Computed values

r²SCAN run on crystalline MoAlN2 deposited on a-Al2O3 (remark: a learned potential made the glass) finished: work function Φ of the detached electrode = 2.999 eV, unrelaxed interfacial separation energy per unit area = 2.045 J m⁻²
r²SCAN run on crystalline HfN deposited on a-Al2O3, interfacial oxygen 4.5 nm⁻² (remark: a learned potential made the glass) finished: work function Φ of the detached electrode = 5.395 eV